Calculated properties

compound & space group & theory & remark & result \\
\hline
Mo2MgCaN4 & P6_3/mmc & DFT-r2SCAN & - & magnetic moment 0.00 μB/formula unit \\
L21 CrRu2Si & - & DFT-r2SCAN & - & net magnetic moment 0.00 μB/formula unit \\
TiTaO4 & Cmmm & DFT-PBEsol & - & net moment per formula unit 0.65 μB \\
Co3RhC & Pm-3m & DFT-HSE06 & another spin order may be lower & net moment 7.00 μB/formula unit \\
IrPbF6 & R-3 & DFT (LDA) & another spin order may be lower & magnetic moment 1.03 μB/formula unit \\
Zr2Sc3TlN4 & P6_3/mmc & DFT-r2SCAN & - & net moment 0.00 μB/formula unit \\
Ga2Te5 & C2/m & rev-vdW-DF2 & - & total magnetic moment 0.00 μB per formula unit \\
ScMnPb & Pnma & MVS & - & magnetic moment 0.00 μB/formula unit \\
In4Sb3P & P-43m & r²SCAN+rVV10 & - & net magnetic moment 0.00 μB per formula unit \\
MnLi3TeO6 & C2 & r²SCAN+U & - & net moment 0.00 μB/formula unit \\
Hg2GeO4 & Fddd & DFT-r2SCAN & - & total magnetic moment per formula unit 0.00 μB \\
Hg2Cu2SiSe5 & P2_1 & r²SCAN+rVV10 & - & total magnetic moment per formula unit 0.00 μB \\
PbCoFeCr & F-43m & r²SCAN+rVV10 & another spin order may be lower & net magnetic moment 5.23 μB per formula unit \\
Sn2Co2Au & Pmma & DFT (LDA) & - & magnetic moment per formula unit 0.14 μB \\
VTiW2O8 & Immm & LDA+U & not the ground state & total magnetic moment 2.46 μB/formula unit \\
CsNbCl3 & Fd-3m & r²SCAN+rVV10 & the magnetic order is undecided & magnetic moment 0.00 μB/formula unit \\